| crystal | symmetry | system | theory | isomeric shift of iridium referred to Ir metal [mm/s] |
|---|---|---|---|---|
| Ca<sub>2</sub>IrCuAl | Imm2 | iridium-193 Mössbauer spectra | r2SCAN meta-GGA | 1.22 |